DFT results

MACE-MPA-0 (machine-learned potential) run on tetragonal cobalt platinum palladium silicide (Co2PtPdSi2) (space group No. 115) finished: conventional cell volume = 83.31 Å³, number of formula units Z = 1
r²SCAN run on ThCu2Si2 (space group I4/mmm) finished: unit cell volume = 165.3 Å³, number of formula units Z = 2
MACE-MPA-0 (machine-learned potential) run on rhombohedral Ge2ZrSnO6 (space group No. 160) finished: unit cell volume (hexagonal axes, Z = 3) = 440.0 Å³
PET-OMat-S+D3(BJ) (machine-learned potential) run on tetragonal lithium cadmium gallium telluride (LiCd2GaTe4) (space group No. 121) finished: unit-cell volume (16 atoms) = 508.7 Å³, volume per atom = 31.80 Å³
SevenNet-l3i5 (machine-learned potential) run on HfNbTi2O8 (space group P-4m2) finished: cell volume (Z = 1) = 128.5 Å³
r2SCAN+D3(BJ) run on CsCl-type LiAg (space group No. 221) finished: unit cell volume (Z = 1) = 29.80 Å³
LDA run on tetragonal tantalum silicide (Ta2Si) (space group No. 129) finished: cell volume V (6 atoms) = 95.93 Å³
r2SCAN+D4 run on hexagonal Sb2Te (space group P-3m1) finished: unit-cell volume (Z = 3) = 288.3 Å³
HSE06 run on Ba3MgO (space group Pm-3m) finished: cell volume = 176.3 Å³, number of formula units Z = 1, volume per atom = 35.27 Å³
PET-OMat-S (machine-learned potential) run on tetragonal Ti-Ru-Cu compound Ti2RuCu (space group No. 99) finished: cell volume V (Z = 1) = 58.44 Å³
PBEsol run on GeSi6C (space group Amm2) finished: unit-cell volume = 280.8 Å³, number of formula units Z = 2
PBEsol run on cubic copper nickel silicide (CuNi2Si) (space group No. 225) finished: volume of the unit cell = 171.4 Å³, number of formula units Z = 4, volume per atom = 10.71 Å³
r2SCAN+U run on triclinic cesium manganese vanadium oxide (Cs3Mn3V4O16) (space group No. 2) finished: volume of the unit cell (Z = 1) = 436.5 Å³
r2SCAN+U run on monoclinic cesium cobalt fluoride (CsCoF6) (space group No. 12) finished: unit cell volume = 275.7 Å³, number of atoms in the cell = 16, volume per atom = 17.23 Å³
r²SCAN run on trigonal niobium beryllium carbide (NbBe2C2) (space group No. 164) finished: volume of the unit cell (5 atoms) = 43.10 Å³
SevenNet-l3i5 (machine-learned potential) run on trigonal Ba8S7O (space group No. 164) finished: conventional cell volume = 509.5 Å³, number of formula units Z = 1
r²SCAN run on orthorhombic calcium yttrium silver oxide (CaY2Ag2O5) (space group No. 71) finished: volume of the conventional unit cell = 294.0 Å³, number of formula units Z = 2
r²SCAN run on cubic Ti-Re-Ru compound Ti2ReRu (space group No. 225) finished: cell volume (Z = 4) = 235.0 Å³
PBE run on monoclinic MoRuSe2Te2 (space group No. 10) finished: volume of the unit cell = 130.8 Å³, number of formula units Z = 1
r²SCAN run on Nb(BF4)F4 (space group P-421m) finished: unit-cell volume = 297.4 Å³, number of atoms in the cell = 20, volume per atom = 14.87 Å³
r²SCAN run on α-Al4SiC4 finished: cell volume (Z = 2) = 201.8 Å³, volume per atom = 11.21 Å³
r2SCAN+rVV10 run on orthorhombic ZnGeN2 (space group No. 33) finished: conventional cell volume = 180.3 Å³, number of formula units Z = 4
LDA run on rhombohedral La-Y-Bi compound LaYBi2 (space group No. 166) finished: unit cell volume (hexagonal axes) = 382.2 Å³, number of formula units Z = 3, volume per atom = 31.85 Å³
PW91 run on cubic potassium lithium oxide (KLiO) (space group No. 216) finished: unit cell volume (Z = 4) = 200.4 Å³